First-principles data

Compound & Symmetry & Theory & Interband ε2 (3 eV) & Interband ε2 (5 eV) \\
\hline
Ti3Mo2Pd & P4/mmm & DFT (r2SCAN) & 18 & 13 \\